DFT results

V3MoRu2 (Cmmm) by DFT-r2SCAN → G-modulus 118 GPa, Young's modulus 309 GPa, Poisson coefficient 0.30, ρ 9.16 g cm⁻³, B 262 GPa, universal elastic anisotropy (AU) 0.18
Mg2CdZn2Te5 (I-4m2) by r2SCAN with spin–orbit coupling → 900 K conductivity-to-relaxation-time ratio (undoped) 0.00011 ×10¹⁸ per Ω m s
Li4UO5 (I4/m), Nb_U by r2SCAN with HSE06 band edges → (0/-) charge transition level above the VBM 1.15 eV, (0/-) charge transition level below the CBM 2.88 eV
Mn4SiC2As (P-6m2) by DFT-PBEsol (remark: not the ground state) → atomic volume 10.5 Å3/atom
Rh2SbTe (P-6m2) by DFT-r2SCAN → DOS at EF with SOC 0.51 per eV per atom
Ca2MgZn3Ge4 (P-4m2) by DFT-r2SCAN → Ca-site Vzz 0.99 ×10²¹ V/m², electric field gradient asymmetry η at the calcium nucleus 0.44, magnitude of CQ(Ca) 0.973 MHz, frequency of the uppermost Ca NQR line 0.204 MHz, Mg-site Vzz -0.78 ×10²¹ V/m², electric field gradient asymmetry η at the magnesium nucleus 0.00
MgSe2O5 (Pbcn), vanadium-for-Mg substitution by DFT-HSE06 → (2-/3-) charge transition level above the VBM 4.14 eV, (2-/3-) charge transition level below the CBM 0.26 eV
HfSSe, 2D form, 180°-twisted bilayer, Se-on-S stacking by r2SCAN+D3(BJ) → interlayer binding energy of the bilayer 0.212 J m⁻²
Sc3In3Sn2GeAl3 (P-1) by DFT-HSE06 → ΔEf -0.33 eV/atom
MgMn2Ga2 (P4/mbm) by DFT-r2SCAN → ΔEf -0.17 eV/atom
CaSb (P-62m) by r2SCAN+rVV10 → average Bader charge of Ca 1.41 e, average Bader charge of Sb -1.41 e
Na2SrPuSe4 (P2/m) by r2SCAN+rVV10 → computed smallest direct band-gap energy Eg,dir 0.78 eV
Ba3Ga3Si2 (Cmcm) by DFT-r2SCAN → Ba 5d projected DOS at the Fermi level (states/eV per Ba atom) 0.38, Ga 4s projected DOS at the Fermi level (states/eV per Ga atom) 0.024, Ga 4p projected DOS at the Fermi level (states/eV per Ga atom) 0.25, Si 3p projected DOS at the Fermi level (states/eV per Si atom) 0.12
CaZrTeO6 (P-31c), electrons by HSE06 with spin–orbit coupling → maximum power factor divided by relaxation time at 300 K 8.7 ×10¹⁰ W/(m K² s), maximum power factor divided by relaxation time at 600 K 18 ×10¹⁰ W/(m K² s), maximum power factor divided by relaxation time at 900 K 24 ×10¹⁰ W/(m K² s)
SrBi2O4(100) [C2/m]/LiI(110) [Fm-3m] interface by r2SCAN+rVV10 → separation work 0.428 J m⁻², minimum interfacial distance 1.96 Å, interface dipole potential step ΔV -1.82 eV
BaSrFe2C6 (Fm-3m), constrained to the BaSrFe2O6 lattice by DFT-r2SCAN → electronic DOS in a window of about ±0.2 eV centered on the Fermi energy 0.623 states/eV per atom, spin polarization ratio near the Fermi energy 68.65 %, largest local magnetic moment (spin contribution) 1.426 μB